monoclinic barium carbonate in C2/m; HSE06; conventional cell volume (20 atoms) 316.5 Å³
tetragonal zirconium arsenide (Zr₂As) in P4/nmm; mBEEF; conventional cell volume (6 atoms) 117.0 Å³
trigonal Ce₂O₂(CN₂) in P3̄m1; r2SCAN; conventional cell volume (7 atoms) 112.2 Å³
tetragonal intermetallic Ti₂ZnSn in I4/mmm; r2SCAN; conventional cell volume (Z = 2) 136.1 Å³
rhombohedral lanthanum gold antimonide (LaAu₅Sb₂) in R3; r2SCAN; conventional cell volume (hexagonal axes, 24 atoms) 545.0 Å³
orthorhombic intermetallic Sc₂TaPt₃ in Immm; PBEsol; conventional cell volume 214.3 Å³; number of formula units Z 2
tetragonal Tl₂BrI in P4/mmm; PET-MAD-S 1.6 (machine-learned potential); conventional cell volume (4 atoms) 141.7 Å³; volume per atom 35.41 Å³
SnGe3Br8 in R-3m; r2SCAN+rVV10; conventional cell volume (hexagonal axes) 1097 Å³; number of formula units Z 3
orthorhombic niobium tin sulfide (Nb₃SnS₈) in Imm2; r2SCAN+D3(BJ)-ATM; conventional cell volume 496.0 Å³; number of formula units Z 2
Cd4SeSTe2 in I-4; r2SCAN; conventional cell volume 496.1 Å³; number of atoms in the cell 16; volume per atom 31.00 Å³
trigonal hafnium tin carbide (HfSn₂C₃) in P3m1; rev-vdW-DF2; conventional cell volume 97.90 Å³; number of atoms in the cell 6; volume per atom 16.32 Å³
Sr2Au in I4/mmm; LDA; conventional cell volume 196.4 Å³; number of formula units Z 2
NiCuSn2 in P-3m1; r2SCAN; conventional cell volume 70.84 Å³; number of formula units Z 1
cubic zinc molybdenum oxide (Zn₃MoO₆) in Pa3̄; r2SCAN; conventional cell volume 965.6 Å³; number of formula units Z 8
orthorhombic barium palladium oxide (Ba₂PdO₃) in Immm; PBEsol; conventional cell volume (Z = 2) 206.8 Å³; volume per atom 17.23 Å³
hexagonal hafnium zirconium nitride (HfZr₂N₃) in P6̄m2; PET-MAD-S 1.6 (machine-learned potential); conventional cell volume 142.3 Å³; number of atoms in the cell 12
monoclinic potassium calcium chloride (K₂CaCl₄) in C2/m; MACE-MPA-0 (machine-learned potential); conventional cell volume 418.5 Å³; number of formula units Z 2
Hg2ZnTeSe2 in Cmc21; r2SCAN+rVV10; conventional cell volume (24 atoms) 682.8 Å³
tetragonal magnesium mercury zinc sulfide (MgHg₂ZnS₄) in I4̄2m; r2SCAN+rVV10+SOC; conventional cell volume 367.4 Å³; number of atoms in the cell 16
orthorhombic InBPSb in Pmm2; LDA; conventional cell volume 161.2 Å³; number of atoms in the cell 8
cubic K₄I₃Cl in Pm3̄m; PBE+D3(BJ); conventional cell volume (8 atoms) 325.9 Å³
monoclinic TiSiAs₄O₁₄ in C2; r2SCAN+D4; conventional cell volume (40 atoms) 463.2 Å³; volume per atom 11.58 Å³
tetragonal Li₂ZnGeS₄ in I4̄2m; PET-MAD-S 1.6 (machine-learned potential); conventional cell volume (16 atoms) 315.8 Å³; volume per atom 19.74 Å³
NaSn2 in Fd-3m; SevenNet-0 (machine-learned potential); conventional cell volume (48 atoms) 1478 Å³